* Sc₆Zn₄CdSi in #65: HSE cell volume (24 atoms) 458.1 Å³
* rocksalt lead monotelluride in #225: rev-vdW-DF2 cell volume (8 atoms) 277.6 Å³
* HfMo2O8 in P-3m1: PET-OMAD-S+D3(BJ) (machine-learned potential) cell volume 172.3 Å³, number of formula units Z 1, volume per atom 15.66 Å³
* ZnSiO3 in C2/m: GGA-PBE cell volume (Z = 4) 196.4 Å³
* P₄Se₃O₄ in #38: r²SCAN cell volume 446.7 Å³, number of formula units Z 2
* ScNi₂Sn in #194: r²SCAN cell volume (8 atoms) 123.4 Å³, volume per atom 15.43 Å³
* ZrFe₆Ge₄Si₂ in #191: r²SCAN (remark: doubtful: this method may have relaxed the cell to another structure than the given one) cell volume 176.5 Å³, number of formula units Z 1, volume per atom 13.57 Å³
* Ba₄SiBr₄ in #2: r²SCAN cell volume (Z = 1) 395.3 Å³
* NaY₅W₁₂O₃₂ in #6: r²SCAN cell volume (Z = 1) 625.0 Å³, volume per atom 12.50 Å³
* SnPbSi₂Ge₄ in #82: GFN1-xTB (tight binding) cell volume 417.3 Å³, number of formula units Z 2
* In4N2PAs in Pm: HSE cell volume 166.4 Å³, number of atoms in the cell 8
* Zr₂ZnIn in #123: r2SCAN+rVV10 cell volume (4 atoms) 79.51 Å³
* La₃YAl₄O₁₂ in #229: r²SCAN cell volume (Z = 2) 425.6 Å³
* Mn₂Si₂P in #116: GGA-PBE cell volume (Z = 4) 244.0 Å³, volume per atom 12.20 Å³
* SrZn(CO₃)₂ in #122: r²SCAN cell volume 494.4 Å³, number of atoms in the cell 40
* Mg₄S₂SeTe in #156: GGA-PBE cell volume (8 atoms) 212.5 Å³
* HfSiO₄ (hafnium(IV) silicate) in #3: SevenNet-0 (machine-learned potential) cell volume (Z = 3) 290.0 Å³, volume per atom 16.11 Å³
* Fe₂Pt₃Al in #65: PET-OMat-S (machine-learned potential) cell volume 339.4 Å³, number of formula units Z 4, volume per atom 14.14 Å³
* AgCu₂Ga₃O₆ in #164: HSE cell volume 136.1 Å³, number of formula units Z 1
* Mg₉Co₃Ga₄O₉ in #123: r²SCAN cell volume (Z = 1) 256.8 Å³
* Ba₆Ga₁₂O₂₃(O₂) in #5: r²SCAN cell volume 1344 Å³, number of formula units Z 2
* Sc₂C (discandium carbide) in #164: PET-OMat-S (machine-learned potential) cell volume (Z = 1) 54.21 Å³
* TiSi (titanium monosilicide) in #225: GGA-PBEsol cell volume (Z = 4) 127.8 Å³
* Cs3RbNa2BiAs in P3m1: GGA-PBEsol cell volume (Z = 1) 331.9 Å³
* O (oxygen) in #67: DFT-LDA cell volume (8 atoms) 87.14 Å³
* Ni₃Sb in #221: GGA-PBEsol cell volume (Z = 1) 49.81 Å³
* MgB₁₂ (magnesium dodecaboride) in #225: r²SCAN cell volume (52 atoms) 408.7 Å³, volume per atom 7.860 Å³
* Zr₄CoCu in #124: r²SCAN cell volume 224.5 Å³, number of formula units Z 2
* KScF₄ (potassium scandium tetrafluoride) in #119: revPBE cell volume (12 atoms) 232.5 Å³, volume per atom 19.37 Å³
* bcc elemental antimony: CHGNet 0.3.0 (machine-learned potential) cell volume 54.84 Å³, number of atoms in the cell 2
* Sr₂Zn₃Al₅ in #115: PET-MAD-S 1.6 (machine-learned potential) cell volume 209.9 Å³, number of atoms in the cell 10
* NbTe₃ in #63: rev-vdW-DF2 cell volume (16 atoms) 422.6 Å³, volume per atom 26.41 Å³